Crystal; Space group; Case; Functional; Remark; Result; observed
NaW2SbO8; C2, No. 5; -; r2SCAN+rVV10; -; "theoretical density 6.75 g/cm3; cohesive energy per atom 5.76 eV per atom"; -
Ti4Mo3; C2/m, No. 12; -; PET-OMat-S (machine-learned potential); -; ΔH_f -0.11 eV per atom; -
NiCoRhO4; P4_122, No. 91; temp. 300 K; r2SCAN+U; -; "median MFP of heat-carrying phonons 110 nm; median speed of heat-carrying phonons 3.2 km s⁻¹; median phonon lifetime (heat-carrying modes) 29 ps"; -
amorphous Fe59Mn17Ta16Mo8; -; -; r2SCAN meta-GGA; a learned potential made the glass; "density (d) 9.751 g/cm3; mean coordination number ⟨r⟩ 12.76; average bond length 2.693 Å; E_form 0.181 eV per atom"; -
Li2Ba7SrMn2W2Te2O24; R3m; -; r2SCAN+U; -; "theoretical density 6.53 g/cm3; decomposition energy (negative if stable) 44 meV per atom"; -
FePd14Au; Amm2, No. 38; -; r2SCAN meta-GGA; -; "Fe magnetic moment 3.61 μ_B; Au magnetic moment 0.07 μ_B"; -
Nd3UO6Cl3; P6_3/m, No. 176; -; r2SCAN meta-GGA; -; "position of the strongest infrared absorption band 521 cm^-1; infrared intensity I_IR of the strongest IR-active phonon 2164 km/mol; sum of IR intensities 9618 km/mol; largest ω_LO among the polar modes 601 cm^-1"; -
Sr2BiIrO6; R-3, No. 148; -; PBEsol+U; -; largest ω_LO among the polar modes 547 cm^-1; -
PtAgCu2; P2/m, No. 10; -; HSE06 hybrid DFT; doubtful: it includes the strain energy of another functional's geometry; ΔH_f -0.05 eV per atom; -
Ca8AgSn2; C2/m, No. 12; -; r2SCAN meta-GGA; -; "volume-normalised absorption cross-section of a small spherical particle in water over 400–700 nm 26 μm²/μm³; volume-normalised absorption cross-section of a small spherical particle in water over 700–1350 nm 7.7 μm²/μm³"; -
LaMg2ZnP3; P63/mmc; -; r2SCAN meta-GGA; -; "vibrational free energy F_vib at T = 50 K 39 meV per atom; vibrational free energy F_vib at T = 100 K 36 meV per atom; vibrational free energy F_vib at T = 200 K 20 meV per atom; vibrational free energy F_vib at T = 298 K -5 meV per atom; vibrational free energy F_vib at T = 600 K -125 meV per atom; vibrational free energy F_vib at T = 1000 K -342 meV per atom"; -
Co14Ni; P4_2/mnm, No. 136; point defect Br(i); r2SCAN meta-GGA; with one Co atom pushed out of its site; excess volume of the cell with one added Br atom over the pristine cell 28.1 Å3; -
LiBa2N; P4_2/nmc, No. 137; -; r2SCAN+rVV10; -; "exfoliation energy (E_exf) 55.2 meV/Å²; E_exfol/atom 223 meV per atom; exfoliation energy for a more favorable stacking order 56.9 meV/Å²; N(E_F) of the monolayer 0.51 per eV per atom"; -
AgCu2PS4; Pmn2_1, No. 31; +1.6% uniaxial strain parallel to [010]; GGA-PBEsol; doubtful; static relative permittivity 10.9; -
diamond cubic Si; Fd-3m, No. 227; (C(Si)–Au(Si)) defect complex; r2SCAN meta-GGA; -; "E_b for (Au(Si)-C(Si))^• formed from Au(Si)^• + C(Si)^× (> 0 is attractive) 0.42 eV; E_b for (Au(Si)-C(Si))^× formed from Au(Si)^× + C(Si)^× (> 0 is attractive) 0.40 eV; E_b for (Au(Si)-C(Si))′ formed from Au(Si)′ + C(Si)^× (> 0 is attractive) 0.49 eV"; -
hexagonal Zr(10-11)/orthorhombic ZrPtGe(001); -; -; r2SCAN+rVV10; -; "ideal work of separation (W_sep) 4.26 J/m2; minimum interfacial distance 2.58 Å; work function difference (Zr minus ZrPtGe) -1.01 eV"; -
Y4Pt3Cu; Pmm2, No. 25; -; r2SCAN meta-GGA; metallic, and in good metals electrons carry most of the heat; "Pugh ratio (K/G) 3.15; longitudinal sound velocity v_L 3.86 km s⁻¹; transverse acoustic velocity 1.82 km s⁻¹; mean sound velocity v_m 2.05 km s⁻¹; Debye temperature (Θ_D) 218 K; minimum phonon thermal conductivity 0.53 W m⁻¹ K⁻¹"; -
Ga27As26N; P1, No. 1; -; HSE06 hybrid DFT; -; calculated band gap 1.07 eV; -
Ba2ZnF6; I4/mmm; -; AM05; -; V/N 14.8 Å3/atom; -
4H-Ge; -; -; r2SCAN meta-GGA; -; "hole effective mass m_h* in the (001) plane 0.32 m0; hole eff. mass (c direction) 0.48 m0"; Ge (Fd-3m): hole mass 0.28 m_e (298 K), hole mass 0.35 m_e (300 K, density-of-states)
Sc2NbB5; Pmma, No. 51; (110) surface plane; r2SCAN meta-GGA; -; γ_surf 2.79 J/m2; -
Y5PdIn4; P4/mmm; -; HSE06 hybrid DFT; -; calculated band gap 0.00 eV; -
Ca2Sc3Bi4; P2_1/c, No. 14; -; r2SCAN+rVV10; -; "shear modulus of elasticity 31.5 GPa; tensile modulus 79.4 GPa; Poisson's ratio 0.26; theoretical density 7.07 g/cm3; bulk modulus 54.3 GPa; universal anisotropy index A^U 0.21"; -
Li2RbPSeS3; Cm, No. 8; -; r2SCAN+D4; -; "orientationally averaged electronic relative permittivity ε_r,∞ 3.985; n_∞ (orientational average) 1.996"; -
Sr2CuAu4Ga3; P-4m2, No. 115; -; r2SCAN meta-GGA; -; "EFG V_zz (Sr) -0.82 ×10²¹ V/m²; strontium electric field gradient (EFG) asymmetry parameter 0.47; Sr NQCC (absolute value) 6.04 MHz; highest pure quadrupole resonance frequency of strontium 0.989 MHz; EFG V_zz (Cu) 2.19 ×10²¹ V/m²; copper electric field gradient (EFG) asymmetry parameter 0.00"; -
Hf2AuC; P6_3/mmc, No. 194; -; r2SCAN meta-GGA; -; "hafnium electric field gradient (EFG) asymmetry parameter 0.00; carbon electric field gradient (EFG) asymmetry parameter 0.00"; -
YSc3Zn8; P3m1, No. 156; -; r2SCAN meta-GGA; metallic, and in good metals electrons carry most of the heat; "Pugh ratio (K/G) 1.66; longitudinal sound velocity v_L 5.09 km s⁻¹; transverse acoustic velocity 2.94 km s⁻¹; mean sound velocity v_m 3.26 km s⁻¹; Debye temperature (Θ_D) 377 K; minimum phonon thermal conductivity 0.92 W m⁻¹ K⁻¹"; -
TmAsSe; Pnma, No. 62; -; r2SCAN meta-GGA; -; "intensity reflection coefficient at 450 nm 33 %; intensity reflection coefficient at 550 nm 47 %; intensity reflection coefficient at 633 nm 49 %; intensity reflection coefficient at 650 nm 50 %"; -
AgRuO3; Pmmm, No. 47; -; r2SCAN meta-GGA; -; "EFG V_zz (Ag) 12.5 ×10²¹ V/m²; silver electric field gradient (EFG) asymmetry parameter 0.67; EFG V_zz (Ru) -1.01 ×10²¹ V/m²; ruthenium electric field gradient (EFG) asymmetry parameter 0.48; Ru NQCC (absolute value) 11.3 MHz; highest pure quadrupole resonance frequency of ruthenium 3.25 MHz"; -
Ho(NO3)3; P21/c; -; r2SCAN+rVV10; 4f levels left out; "exfoliation energy (E_exf) 15.6 meV/Å²; E_exfol/atom 17 meV per atom; monolayer ionization energy 8.61 eV; depth of the monolayer conduction band minimum below the vacuum level 4.69 eV; monolayer thickness excluding van der Waals radii 9.56 Å"; -
Ba2MgGa3; Cm; -; r2SCAN meta-GGA; -; g(E_F) 0.55 per eV per atom; -
Sr2ZnO3; Pnma; neutral Sr vacancy, site 4c at 0.22 0.25 0.95, Sr-rich; r2SCAN meta-GGA; -; "formation energy before relaxation 9.50 eV; Δμ_tot 2 μ_B"; -